Simulation summary

Task: estimate the DFT (PBE) result for Mg2TlGa (F-43m).
Answer: conventional cell volume 375.0 Å³ and number of atoms in the cell 16

Task: estimate the DFT (PBEsol) result for Na2CuAs (Cmcm).
Answer: volume of the unit cell 329.2 Å³ and number of formula units Z 4

Q: What does DFT (r2SCAN) give for AuSnNb2S4 (P-3m1)?
A: The unit cell volume is 159.8 Å³, the number of formula units Z is 1 and the volume per atom is 19.98 Å³.

Task: estimate the r2SCAN+D3(BJ)-ATM result for Pd3V2S8 (P-3m1).
Answer: unit cell volume 291.7 Å³, number of atoms in the cell 13 and volume per atom 22.44 Å³

Task: estimate the rev-vdW-DF2 result for V2CrTe6 (C2/m) (remark: doubtful).
Answer: conventional cell volume 441.7 Å³ and number of atoms in the cell 18

Q: What does hybrid DFT (HSE06) give for Ta3Ni (P4/mmm)?
A: The unit-cell volume (4 atoms) is 64.77 Å³.

Q: What does SevenNet-l3i5 (machine-learned potential) give for Bi5GeS4 (I4/m)?
A: The unit cell volume is 518.3 Å³ and the number of atoms in the cell is 20.

Q: What does DFT (PBEsol) give for CuCd2InS4 (Fmm2)?
A: The cell volume is 727.6 Å³ and the number of atoms in the cell is 32.